Simulation summary

F-43m AlSb(110) on Pnma BaCeO3(001) by r²SCAN+rVV10 => work of separation 1.76 J/m², shortest distance across 1.76 Å, interface dipole 1.98 eV
Ag2HgSiSe3S in Cm by r²SCAN+rVV10 => elastic constant (C46) -1.1 GPa
indium(110) [I4/mmm]/hafnium oxide (010) [Pbca] interface, coincidence cell 2 by r²SCAN+rVV10 with HSE06 band edges (remark: this method failed a lab check: a barrier's change between two metals on one substrate) => electron barrier 1.44 eV, hole barrier 4.57 eV
GaAg6 in R-3 by DFT-r2SCAN => resistivity times mean free path along worst axis 11.1 ×10⁻¹⁶ Ω m²
RbCsPo5 in Cm by r²SCAN+rVV10 => states at the Fermi level 0.055 per eV per atom
Co3NbTa2Si3 in Amm2, (122) surface plane by DFT-r2SCAN => surface energy 2.55 J/m2
Zn2AgPd2 in P4/mbm by DFT-r2SCAN => field gradient Vzz (Zn) -2.62 ×10²¹ V/m², field gradient's asymmetry (Zn) 0.79, quadrupole coupling size (Zn) 7.73 MHz, highest NQR line (Zn) 2.12 MHz
PaPSe in I4/mmm by DFT-r2SCAN => volume 21.3 Å³/atom
Ta4Ca3NaN8 in R-3m, ε_[11-20] = -0.75%, uniaxial by DFT-PBEsol => volume 11.7 Å³/atom
C8H24Cl2CuN4O8 in P-1 by r²SCAN+D3(BJ) => largest spin moment on one atom 0.600 μB
Ag2ICl6 in C2/c by r²SCAN+rVV10 => field gradient Vzz (Ag) 4.51 ×10²¹ V/m², field gradient's asymmetry (Ag) 0.21, field gradient Vzz (I) -174 ×10²¹ V/m², field gradient's asymmetry (I) 0.01, quadrupole coupling size (I) 2895 MHz, highest NQR line (I) 869 MHz
Ag2InAlO4 in P-3m1, Ag vacancy by r²SCAN with HSE06 band edges (remark: further charges may be stable) => unpaired electrons (charge 0) 1, unpaired electrons (charge -1) 0.00